First-principles data

| Compound | Space group | Method | Unit cell volume (Z = 1) [Å³] |
|---|---|---|---|
| V2CrNi intermetallic | P4/mmm | r2SCAN | 49.88 |